* Zn$_3$TeN$_4$ (I-42m): HSE06 cell volume (Z = 2) 201.6 Å³